{"compound": "TaON", "space_group": "C2/m", "system": "(100) surface, ending in N over Ta, from the bulk band edges", "method": "HSE06", "surface electron affinity [eV]": 4.19}
{"compound": "Rb4CaBr6", "space_group": "R-3c", "system": "(10-11) surface, Br termination above half a layer of Rb and Rb, from the bulk band edges", "method": "r2SCAN+rVV10", "surface electron affinity [eV]": 1.17}